| Compound | Symmetry | Case | Functional | Result |
|---|---|---|---|---|
| Al₃Pt₂ | No. 139 | in the Ru₂Al₃ lattice | r²SCAN | mean distance to the nearest neighbour 2.544 Å; mean distance from the Pt site to its 14 nearest neighbours 2.780 Å |
| zincblende AlSb | - | aluminum-site vacancy (VAl), at the defect's most favorable μ limit | r2SCAN+rVV10 with HSE06 band edges | formation energy with Fermi level in mid gap 2.15 eV |